## carbon tetrabromide (I-42m, no. 121), pressure: 1 GPa
HSE06+BSE results
binding energy E_bind of the lowest momentum-direct exciton: 1.591 eV

## Fe5Pt3 (I4/mmm, no. 139)
HSE06 hybrid DFT results
mean density of states in a window of roughly ±0.2 eV centred on EF: 0.467 states/eV per atom
spin polarization near the Fermi level: -52.24 %
maximum local spin moment: 3.417 Bohr magnetons

## RbGe2SbCl8 (P-1, no. 2)
r²SCAN+rVV10 results
Rb 4p orbital occupancy per atom: 6.0
centre of gravity of the occupied Rb 4p states with respect to the top of the valence band: -9.62 eV
Ge 4s orbital occupancy per atom: 1.9
centre of gravity of the occupied Ge 4s states with respect to the top of the valence band: -5.76 eV
Ge 4p orbital occupancy per atom: 1.6
Sb 5s orbital occupancy per atom: 1.9

## Hf3SnO8 (P2, no. 3)
QSGW with the vertex results
vertex-corrected QSGW band gap: 6.88 eV
minimum vertical gap Eg,dir at the vertex-corrected QSGW level: 6.88 eV

## ordered Mg1.5Zn1.5In4 (Immm, no. 71)
r2SCAN meta-GGA results
optical absorption per unit volume of a small spherical particle in water between 400 and 700 nm: 6.0 μm²/μm³
optical absorption per unit volume of a small spherical particle in water between 700 and 1350 nm: 1.5 μm²/μm³

## CaY8 (I4/mmm)
r2SCAN meta-GGA results
Y 4d orbital occupancy per atom: 2.1
yttrium 4d band centre (filled states only, Fermi level at zero): -0.92 eV

## barium superoxide (P21/c, no. 14)
r2SCAN meta-GGA results
Ba-projected mean phonon frequency: 94 cm-1
O-projected mean phonon frequency: 339 cm-1

## AgAlSiSe4 (I-4, no. 82), conduction electrons
r²SCAN+SOC results
900 K Seebeck coefficient when doped to 1e+18 carriers per cubic centimeter: -576 μV K⁻¹
900 K Seebeck coefficient when doped to 1e+19 carriers per cubic centimeter: -383 μV K⁻¹
900 K Seebeck coefficient when doped to 1e+20 carriers per cubic centimeter: -219 μV K⁻¹
900 K Seebeck coefficient when doped to 1e+21 carriers per cubic centimeter: -114 μV K⁻¹

## rock-salt SnSe (Fm-3m), Hf substituting for Sn, 3.7% Hf
HSE06 hybrid DFT results
maximum local spin moment: 0.000 Bohr magnetons

## wurtz-stannite Ag2CdGeS4
r2SCAN meta-GGA results
Fröhlich effective mass for holes: 0.87 m0
electron effective mass in the Fröhlich model: 0.17 m0

## (100) Y3Ir surface (Pnma, no. 62), 3.6 Å thick film
r²SCAN+SOC results
mean density of states in a window of roughly ±0.2 eV centred on EF: 1.354 states/eV per atom

## Rb2PtTe2 (Immm, no. 71)
r²SCAN+SOC results
remark: The undoped crystal's own electrons and holes change the coefficient by 10 μV/K or more up to 10¹⁹ per cm³ at 900 K, and the second set's often at heavier doping and lower temperature too. Those values hang on the gap, and on giving electrons and holes the same relaxation time. r2SCAN usually makes a gap too narrow. HSE06 gives these bands a gap of 1.57 eV
Seebeck coefficient α at 600 K without doping: -543 μV K⁻¹
Seebeck coefficient α at 900 K without doping: -388 μV K⁻¹